compound & space group & functional & remark & ΔE$_{mix}$ vs. Fm$\bar{3}$m NaF and Fm$\bar{3}$m NaBr [meV/atom] \\
\hline
Br1 F3 Na4 & Pm$\bar{3}$m & DFT-PBEsol & doubtful: the cell and its end members may not have kept one structure & 201.5 \\